DFT results

With r2SCAN+rVV10, we obtain for amorphous Si65Al21Zr14 oxynitride with 51% N (remark: a learned potential made the glass; this method failed its lab check; its conductivities tend to be low) a vibrational thermal conductivity at 600 K in the Allen–Feldman model of 1.33 W m⁻¹ K⁻¹. With r2SCAN, we obtain for Sr2Ge3O8 (C2/m, no. 12) a largest ω_LO among the polar modes of 737 cm⁻¹. Calculations on Cs3KCd2Sn2 (Pm, no. 6) with r2SCAN shifted to the HSE06 gap yield a 589 nm refractive index along an indicatrix axis inclined at 28° to a of 2.96, a refractive index for 589 nm light polarised parallel to the b-axis of 3.75 and a refractive index at 589 nm at 45° to the c axis of 4.15. With HSE06, we obtain for Sr2MgReO6 (I4/m, no. 87) a largest magnitude of the magnetisation integrated over one Re-centred atomic sphere of 0.45 Bohr magnetons.